Calculated properties

When MgVO(AsO4) [P212121] (at 600 K) is calculated with r²SCAN, the median free path of the heat carriers is 1.3 nm, the median heat-carrier speed is 2.0 km s⁻¹ and the median lifetime of heat-carrying phonons is 0.73 ps. When SnTeSe [C2/m] (at 300 K) is calculated with r2SCAN+rVV10, the median free path of the heat carriers is 20 nm, the median heat-carrier speed is 1.9 km s⁻¹ and the median lifetime of heat-carrying phonons is 9.1 ps. We ran r²SCAN on Nd2Fe2O3Se2 [#139] (at 300 K) and found that its median free path of the heat carriers is 8.0 nm, its median heat-carrier speed is 2.4 km s⁻¹ and its median lifetime of heat-carrying phonons is 4.2 ps. When barium disilicate (BaSi2O5) [#62] (at 600 K) is calculated with r²SCAN, the median free path of the heat carriers is 1.3 nm, the median heat-carrier speed is 2.4 km s⁻¹ and the median lifetime of heat-carrying phonons is 0.67 ps. When TiTa3O6 [R-3] (at 300 K) is calculated with r2SCAN+U, the median free path of the heat carriers is 130 nm, the median heat-carrier speed is 3.1 km s⁻¹ and the median lifetime of heat-carrying phonons is 36 ps. We ran r2SCAN+rVV10 on magnesium hexafluoroarsenate (Mg(AsF6)2) [#2] (at 300 K) and found that its median free path of the heat carriers is 12 nm, its median heat-carrier speed is 2.1 km s⁻¹ and its median lifetime of heat-carrying phonons is 5.2 ps. When Mg3NF3 [Pm-3m] (at 600 K) is calculated with r²SCAN, the median free path of the heat carriers is 15 nm, the median heat-carrier speed is 4.7 km s⁻¹ and the median lifetime of heat-carrying phonons is 2.9 ps. We ran r²SCAN on B2 RuAl [Pm-3m] (at 300 K) and found that its median free path of the heat carriers is 220 nm, its median heat-carrier speed is 3.4 km s⁻¹ and its median lifetime of heat-carrying phonons is 59 ps. We ran r²SCAN on niobium pentoxide (Nb2O5) [#19] (at 600 K) and found that its median free path of the heat carriers is 8.1 nm, its median heat-carrier speed is 2.5 km s⁻¹ and its median lifetime of heat-carrying phonons is 3.2 ps. When Ga2Al2GeO8 [#12] (at 600 K) is calculated with r²SCAN, the median free path of the heat carriers is 28 nm, the median heat-carrier speed is 4.1 km s⁻¹ and the median lifetime of heat-carrying phonons is 6.4 ps. When CoTiTeO6 [#163] (at 600 K) is calculated with r2SCAN+U, the median free path of the heat carriers is 12 nm, the median heat-carrier speed is 3.3 km s⁻¹ and the median lifetime of heat-carrying phonons is 3.6 ps. We ran r2SCAN+rVV10 on zinc tin arsenide (ZnSnAs2) [#115] (at 600 K) and found that its median free path of the heat carriers is 99 nm, its median heat-carrier speed is 2.4 km s⁻¹ and its median lifetime of heat-carrying phonons is 39 ps. When La2FeGeO6 [#2] (at 300 K) is calculated with r2SCAN+U, the median free path of the heat carriers is 4.3 nm, the median heat-carrier speed is 2.5 km s⁻¹ and the median lifetime of heat-carrying phonons is 2.1 ps.